First-principles data

## MoVSe4 in P-6m2
rev-vdW-DF2 results
volume of the conventional unit cell: 121.6 Å³
number of atoms in the cell: 6
volume per atom: 20.27 Å³

## Lu₅SbBi₄ in I4/m
DFT-PBEsol results
volume of the conventional unit cell (Z = 2): 569.3 Å³
volume per atom: 28.47 Å³

## AgInSe₂ in R3̄m
PET-OMat-S (machine-learned potential) results
volume of the conventional unit cell (hexagonal axes): 276.4 Å³
number of formula units Z: 3

## As₂Se₃ in P3̄m1
DFT (LDA) results
volume of the conventional unit cell (5 atoms): 110.8 Å³

## Pb₂TaRuO₆ in R3̄
DFT-r2SCAN results
volume of the conventional unit cell (hexagonal axes, 30 atoms): 384.1 Å³
volume per atom: 12.80 Å³

## ZrSnS3 in Pnma
DFT-PBEsol results
volume of the conventional unit cell: 462.2 Å³
number of formula units Z: 4

## Mo₃Co₂Cu₃ in P2/m
DFT-r2SCAN results
volume of the conventional unit cell: 206.1 Å³
number of atoms in the cell: 16

## CdMgSe₂ in P4/mmm
DFT-PBEsol results
volume of the conventional unit cell: 86.00 Å³
number of formula units Z: 1
volume per atom: 21.50 Å³

## RhIn₂ in P4/mmm
DFT-HSE06 results
volume of the conventional unit cell: 63.05 Å³
number of formula units Z: 1

## Ca₂Co₃Ge₅ in Ibam
DFT-r2SCAN results
volume of the conventional unit cell: 651.6 Å³
number of formula units Z: 4
volume per atom: 16.29 Å³

## RuRh2Ga3 in P4/mmm
DFT-r2SCAN results
volume of the conventional unit cell (Z = 1): 81.07 Å³

## Hg2STe in Cm
Stillinger-Weber (force field) results
volume of the conventional unit cell: 928.8 Å³
number of formula units Z: 8

## ordered Zr₀.₅Ti₀.₅O₂ in C2/m
DFT-PBE results
volume of the conventional unit cell: 318.5 Å³
number of atoms in the cell: 24

## CsYFe₂O₈ in P3̄m1
r2SCAN+U results
volume of the conventional unit cell (Z = 1): 233.0 Å³

## TiCu in R-3m
DFT-PBEsol results
volume of the conventional unit cell (hexagonal axes, 6 atoms): 82.91 Å³

## BaGaSnH in P3m1
DFT-HSE06 results
volume of the conventional unit cell (4 atoms): 96.78 Å³

## GaAlSbAs in R3m
HSE06+D3 results
volume of the conventional unit cell (hexagonal axes): 300.5 Å³
number of formula units Z: 3

## Y₃ZnGa₂ in P4/mmm
DFT-r2SCAN results
volume of the conventional unit cell: 135.7 Å³
number of formula units Z: 1

## WRu₃ in R3̄m
DFT-PBE results
volume of the conventional unit cell (hexagonal axes): 175.4 Å³
number of formula units Z: 3
volume per atom: 14.61 Å³

## Ba4BiTaO8 in Cmmm
SevenNet-0+D3(BJ) (machine-learned potential) results
volume of the conventional unit cell (28 atoms): 505.6 Å³
volume per atom: 18.06 Å³

## Li₂AuBi in F4̄3m
r2SCAN+rVV10 results
volume of the conventional unit cell: 301.6 Å³
number of formula units Z: 4

## rhombohedral Ba₂BiTaO₆
CHGNet 0.3.0 (machine-learned potential) results
volume of the conventional unit cell (hexagonal axes, Z = 3): 488.9 Å³
volume per atom: 16.30 Å³

## t-LaVO₄
r2SCAN+rVV10 results
volume of the conventional unit cell (24 atoms): 361.0 Å³

## FrCoF₆ in R3̄
DFT-r2SCAN results
remark: doubtful: two programs disagree under PBEsol
volume of the conventional unit cell (hexagonal axes, 24 atoms): 407.0 Å³